Formula	Space group	System	expt.	Method	Remark	Result
rhombohedral Ba$_3$W$_2$O$_9$(11-20)/trigonal Te(10-10) interface	-	-	-	r2SCAN+rVV10	-	work of interfacial separation 0.44 J m⁻²; smallest cross-interface atomic separation 3.11 Å; interface dipole barrier -0.92 eV
ordered Mg$_{0.75}$Zn$_{0.25}$O(110) surface	#215	terminated by Mg$_2$O$_2$ over MgZnO$_2$, from the bulk band edges	-	DFT-HSE06	-	surface ionization potential (IP) 6.67 eV
RhSn4	Ccce	119Sn Mössbauer spectrum	-	DFT-r2SCAN	-	Sn Mössbauer isomer shift with respect to CaSnO$_3$ or SnO$_2$ 2.28 mm/s; ΔE$_Q$(Sn) -0.99 mm/s; V$_{zz}$(Sn) 11.0 ×10²¹ V/m²; asymmetry parameter of the electric field gradient at Sn 0.73
B1 PbS	-	-	a = 5.94 Å (cubic)	r2SCAN+D3	-	a-axis lattice constant 5.940 Å
PbAgEr	#189	-	-	r2SCAN with spin–orbit coupling	The undoped crystal's own electrons and holes change the coefficient by 10 μV/K or more up to 10²⁰ per cm³ at 300 K, up to 10²¹ at 600 K and up to 10²¹ at 900 K, and the second set's often at heavier doping and lower temperature too. Those values, of which some even have their sign reversed, hang on the overlap, and on giving electrons and holes the same relaxation time. r2SCAN can close a real gap. In the DFT code and without spin-orbit coupling, HSE06 gives these bands no gap	intrinsic σ/τ along the a axis at 300 K 25 ×10¹⁸ per Ω m s; intrinsic σ/τ along the a axis at 600 K 25 ×10¹⁸ per Ω m s; intrinsic σ/τ along the a axis at 900 K 26 ×10¹⁸ per Ω m s; σ$_c$/τ (undoped, 300 K) 65 ×10¹⁸ per Ω m s; σ$_c$/τ (undoped, 600 K) 70 ×10¹⁸ per Ω m s; σ$_c$/τ (undoped, 900 K) 78 ×10¹⁸ per Ω m s
RuRh2Al3	P4/mmm	-	-	DFT-r2SCAN	-	real part of the dielectric function at 633 nm 0.57; ε$_2$ at 633 nm 13
AuCs$_5$PoO$_2$	#123	-	-	r2SCAN+rVV10	-	Au–O nearest-neighbor distance 2.00 Å; Cs–O nearest-neighbor distance 2.87 Å; Cs–Po nearest-neighbor distance 4.00 Å
cubic GaAs(111)B/orthorhombic Ag$_2$BaSnS$_4$(010) interface	-	-	-	r2SCAN+rVV10	-	work of interfacial separation 0.501 J m⁻²; smallest cross-interface atomic separation 2.21 Å; interface dipole barrier -0.360 eV
Li2SrGeS4	I-42m	-	-	PET-OMat-S (machine-learned potential)	-	formation energy per atom -1.26 eV/atom
C$_4$H$_5$F$_3$O$_3$	#2	under 6 GPa	-	N12-SX	-	computed lowest direct bandgap 6.806 eV
SrTa4O11	P6322	-	-	DFT-r2SCAN	-	theoretical density 7.81 g/cc; decomposition energy ΔE$_d$ (compound minus competing phases) -15 meV/atom; energy of cohesion 7.28 eV/atom
O$_{60}$La$_{40}$ glass	-	substitutional Mo on the La site, averaged over sites	-	DFT-HSE06	this method failed its lab check; a learned potential made the glass	ε(0/1-) − E$_v$ 3.85 eV; E$_c$ − ε(0/1-) 0.92 eV; ε(1+/1-) − E$_v$ 3.60 eV; E$_c$ − ε(1+/1-) 1.17 eV
Sc3Ir5B2	P4/mbm	-	-	DFT-r2SCAN	-	real part of the dielectric function at 633 nm 3.5; ε$_2$ at 633 nm 26
PdPtRhNb	#119	-	-	DFT (LDA)	-	formation energy per atom -0.54 eV/atom
NpMgCsF$_6$	#74	-	-	r2SCAN+U	-	formation energy relative to the convex hull 69 meV/atom; theoretical density 5.51 g/cc
C2H2AgN3	No. 2	-	-	r2SCAN+rVV10	-	effective electron mass at 13° to the c direction 0.56 mₑ; effective mass of electrons at an angle of 13° to [1−10] 0.58 mₑ; effective mass of electrons at an angle of 19° to [110] 2.2 mₑ
MgSi$_2$	#212	-	-	DFT-r2SCAN	-	formation energy per atom 0.24 eV/atom
C12H11CuIN3S2	P-1	-	-	r2SCAN+rVV10	-	mean net atomic charge of Cu from Bader analysis 0.55 e; mean net atomic charge of C from Bader analysis 0.22 e; mean net atomic charge of N from Bader analysis -1.32 e; mean net atomic charge of H from Bader analysis 0.10 e; mean net atomic charge of S from Bader analysis 0.11 e; mean net atomic charge of I from Bader analysis -0.54 e
CrV$_4$B$_4$	#139	-	-	DFT-r2SCAN	-	bulk elastic modulus 266 GPa
NiCuIr$_4$W$_2$	#129	(001) in-plane biaxial strain of +1.5%	-	DFT-r2SCAN	-	N(E) within ~0.4 eV of E$_F$ 0.611 states/eV per atom; strain energy 6.956 meV/atom; mean in-plane stress σ$_∥$ (positive = tensile) 5.480 GPa
Mg2MnTaO6	P21/m	-	-	r2SCAN+U	-	Néel temperature 39 K; magnetic transition temperature from mean-field theory (MFT) 81 K; Curie-Weiss temperature θ$_{CW}$ 56 K; energy width of the spin-wave spectrum 19 meV; maximum spin-wave velocity 2.2 km/s; velocity of the slowest spin waves 0.54 km/s
ZnMnTeO6	P-31c	-	-	r2SCAN+U	-	shear modulus 66.5 GPa; Young's modulus 174 GPa; Poisson's coefficient ν 0.31; theoretical density 5.92 g/cc; hydrostatic bulk modulus 143 GPa; A^U 1.2
Sb2O2(SO4)	P21212	holes	-	HSE06 with spin–orbit coupling	-	(S²σ/τ)_max at T = 300 K 17 ×10¹⁰ W/(m K² s); (S²σ/τ)_max at T = 600 K 31 ×10¹⁰ W/(m K² s); (S²σ/τ)_max at T = 900 K 38 ×10¹⁰ W/(m K² s)
thortveitite (Sc$_2$Si$_2$O$_7$)	#12	Sc vacancy	-	r2SCAN with HSE06 band edges	-	emission linewidth at 300 K for electron capture by the -2 charge state 0.82 eV
Pt$_5$Ti$_4$Mg	#123	-	-	DFT-r2SCAN	-	max. atomic-sphere spin moment m$_s$ 0.62 Bohr magnetons
Sr2TiNbO6	P4/mmm	-	-	DFT-HSE06	-	magnitude of the largest Ti magnetic moment within atomic spheres 0.17 Bohr magnetons; magnitude of the largest Nb magnetic moment within atomic spheres 0.10 Bohr magnetons
GaAl3N3P	Amm2	-	-	DFT-PBEsol	-	frequency of the lowest Γ-point optical mode (negative values denote imaginary frequencies) 98.18 1/cm
Au$_3$Mg$_9$Y	#12	-	-	DFT-r2SCAN	-	maximum ρλ over the transport axes 15.8 ×10⁻¹⁶ Ω m²
Zr$_3$Sr$_2$O$_8$	#12	Zr vacancy, Wyckoff site 4h, x = 0, y = 0.26, z = 0.5	-	r2SCAN with HSE06 band edges	further charges may be stable	ε(3+/2+) − E$_v$ 0.91 eV; E$_c$ − ε(3+/2+) 4.60 eV; ε(2+/1+) − E$_v$ 1.23 eV; E$_c$ − ε(2+/1+) 4.27 eV; ε(1+/1-) − E$_v$ 1.52 eV; E$_c$ − ε(1+/1-) 3.98 eV
Sn$_2$HgBa	#63	-	-	r2SCAN+rVV10	-	theoretical density 7.65 g/cc; decomposition energy ΔE$_d$ (compound minus competing phases) 46 meV/atom; energy of cohesion 3.01 eV/atom; Fermi-level density of states 0.25 per eV per atom
RhCuP$_2$O$_7$	#4	-	-	r2SCAN+rVV10	-	bulk elastic modulus 84 GPa
ZrCu$_2$Te$_3$	#12	-	-	r2SCAN+rVV10	-	volume-specific absorption cross-section σ$_{abs}$/V of a small sphere in H₂O (400–700 nm) 11 μm²/μm³; volume-specific absorption cross-section σ$_{abs}$/V of a small sphere in H₂O (700–1350 nm) 2.7 μm²/μm³